Calculated properties

Formula & Symmetry & System & Method & Remark & Result & observed \\
\hline
Cr3Li4MnO8 & C2/m & - & r2SCAN+U & - & maximum integrated spin magnetization within an atomic sphere 3.34 Bohr magnetons & - \\
Cu2GeO4 & P42/mcm & - & r2SCAN+U & - & maximum altermagnetic spin splitting 0.31 eV; average altermagnetic (AM) splitting of opposite-spin bands 0.029 eV; energy of the lowest non-altermagnetic order relative to the lowest altermagnetic order 1.4 meV per magnetic atom & - \\
Cs2KMoF6 & Fm-3m & - & r2SCAN+U & - & Curie–Weiss temperature -1.1 K & - \\
AlMnS7Y3 & P6_3 & - & r2SCAN and HSE06 & - & total (electronic + ionic) dielectric constant 16.0 & - \\
Cs5NaCl6 & C2/m & - & r2SCAN+rVV10 & - & mh* (∥ a) 5.0 m0; out-of-plane hole effective mass (⊥ ab) 6.2 m0; effective hole mass parallel to b 7.9 m0 & - \\
Au5Ca4Ge3 & Cm & - & r2SCAN, intrinsic part, bands filled at 300 K & - & collinear spin Hall conductivity from r2SCAN with spins parallel to the spin current 124 ħ/e S/cm; spin-Hall conductivity (SHC) at the r²SCAN level 87 ħ/e S/cm & - \\
La6MnSb2 & P-62m & - & r2SCAN+rVV10 & - & Vzz(Mn) 0.56 ×10²¹ V/m²; η of the EFG at Mn 0.00; Mn quadrupolar coupling magnitude 4.50 MHz; highest-frequency Mn NQR line 1.35 MHz; Vzz(Sb) 1.67 ×10²¹ V/m²; η of the EFG at Sb 0.00 & - \\
AgAu2Pd2Sn & P-4m2 & at the lattice parameters of Au2AgIn2Sn & BEEF-vdW & - & mean density of states in a window of roughly ±0.2 eV centred on EF 0.485 states/eV per atom & - \\
film of cubic Ca(111) on cubic Lu2O3(110) & - & - & r2SCAN+rVV10 with HSE06 band edges & this method failed a lab check: a barrier's change between two metals on one substrate & barrier height ΦBn 0.79 eV; barrier height ΦBp 4.93 eV & - \\
CrLi4O6Si & C2 & - & r2SCAN+U & - & calculated electronic band gap 0.79 eV & - \\
O4SbSc & P2/c & - & DFT (r2SCAN) & - & lattice thermal conductivity κa at 300 K from r2SCAN BTE calculations 14.98 W m⁻¹ K⁻¹; b-axis lattice thermal conductivity at 300 K from the Boltzmann transport equation with r2SCAN 14.57 W m⁻¹ K⁻¹; lattice thermal conductivity along the c axis at 300 K (BTE, r2SCAN) 18.04 W m⁻¹ K⁻¹; MFP below which phonons contribute 50% of κ_lat at 300 K (r²SCAN, BTE) 58.9 nm; lattice contribution to the thermal conductivity at 300 K (directional average, single isotope per element, r2SCAN + BTE) 15.92 W m⁻¹ K⁻¹; four-phonon scattering fraction for heat-carrying modes at 300 K from the Boltzmann transport equation with r2SCAN 2.0 % & - \\
Cs2F12Hg3Y & R-3m & - & DFT (r2SCAN) & - & perceptual lightness L* 25; CIELAB a* -8; CIELAB yellow-blue coordinate b* 2; C* 8 & - \\
double perovskite InNbO6Sr2 & P2_1/c & - & DFT (r2SCAN) & - & In quadrupolar coupling magnitude 16.8 MHz; highest-frequency In NQR line 2.77 MHz; Vzz(Nb) 0.80 ×10²¹ V/m²; η of the EFG at Nb 0.65; Nb quadrupolar coupling magnitude 6.18 MHz; highest-frequency Nb NQR line 0.993 MHz & - \\
LiPN2 & I-42d & - & diffusion Monte Carlo on cohesion (with LDA's fixed nodes) & - & cohesive energy E_coh from diffusion quantum Monte Carlo 4.62 eV per atom & - \\
B3H3O7Zn & P2_1/c & - & DFT (r2SCAN) & - & average Bader charge of Zn 1.41 e; average Bader charge of H 0.64 e; average Bader charge of B 2.44 e; average Bader charge of O -1.52 e & - \\
HfCr6Ge6 & Amm2 & - & DFT (r2SCAN) & metallic, and in good metals electrons carry most of the heat & ratio of bulk modulus to shear modulus 1.02; longitudinal wave velocity 5.13 km s⁻¹; transverse wave speed cT 3.34 km s⁻¹; mean acoustic wave velocity 3.66 km s⁻¹; ΘD 443 K; theoretical minimum κL 1.1 W m⁻¹ K⁻¹ & - \\
B6H2O13Sr3 & P-1 & - & DFT (r2SCAN) & - & elastic modulus c11 173 GPa; elastic modulus c12 63.4 GPa; elastic modulus c13 59.0 GPa; elastic modulus c22 152 GPa; elastic modulus c23 54.6 GPa; elastic modulus c33 157 GPa & - \\
AuNb7 & P4/mmm & - & GFN1-xTB (tight binding) & - & lowest zone-center optical phonon frequency (negative if imaginary) 47.55 cm^-1 & - \\
Ca3Cl2GeO4 & Pnma & - & DFT (r2SCAN) & - & strongest IR peak position 710 cm^-1; IR intensity of the most intense mode 554 km/mol; ΣI_IR 4728 km/mol; wavenumber of the highest-lying longitudinal polar phonon 786 cm^-1 & - \\
NbSi in contact with amorphous HfSiO4 & - & - & DFT (r2SCAN) & a learned potential made the glass; this method failed a lab check: effective work function on HfO₂ & effective metal work function 4.24 eV & - \\
Ca2SrZn & Immm & - & DFT (r2SCAN) & - & average Bader volume of Sr 27.4 Å^3; average Bader volume of Ca 27.1 Å^3; average Bader volume of Zn 63.5 Å^3 & - \\
Pd2Si4TaV & P4/mmm & - & N12 & - & ΔHf -0.54 eV per atom & - \\
trigonal LiNbO3 & - & Cu_Li defect, x_Cu = 7.14% & r2SCAN+D3(BJ) & - & calculated largest Eg near the Fermi energy 1.659 eV; calculated energy gap between occupied and unoccupied states 1.659 eV & undoped LiNbO3 (trigonal, R3c): band gap 4.2 eV (single crystal) \\
Pd3Ba in contact with amorphous ZrO2 & - & - & DFT (r2SCAN) & a learned potential made the glass & vacuum work function of the separated metal slab 2.36 eV; work of separation with slabs frozen at the interface geometry 1.62 J/m^2 & - \\
AsCdK & P4/nmm & - & r2SCAN+rVV10 & - & calculated electronic band gap 0.66 eV & - \\
Mg3Ni2(110) & P4_132 & treated as non-magnetic & DFT (r2SCAN) & - & surface energy per unit area 1.10 J/m^2 & - \\
Sn6SrY & P4/mmm & - & PBEsol with spin–orbit coupling & - & electron-phonon resistivity at 300 K 26.0 μΩ-cm & - \\
Ag2Au2Zn & C2/c & - & DFT (r2SCAN) & - & real part of the dielectric function at 633 nm -21; imaginary part of the dielectric function at 633 nm 6.2 & - \\
Cu2ZnHfS4 & I-42m & +1.6% biaxial strain in the (001) plane & PBEsol+U & - & average volume per atom 19.2 Å³ per atom & - \\
Ca2CuPd4Sb3 & P-4m2 & - & DFT (r2SCAN) & - & plasma energy 4.08 eV; vF,rms 5.58 ×10⁵ m/s; electrical resistivity times electron MFP 17.2 ×10⁻¹⁶ Ω m²; lowest free-carrier plasma energy 3.09 eV; largest intraband plasma frequency 4.50 eV; ρλ product along the best axis 14.5 ×10⁻¹⁶ Ω m² & - \\
AuF6GaNa2 & C2/m & at the lattice parameters of Ag2AuGaF6 & HLE17 & - & conduction-band effective mass 0.87 m0 & - \\
Bi5In5Sn2(101) & C2/m & - & r2SCAN+rVV10 & - & surface energy per unit area 0.45 J/m^2 & - \\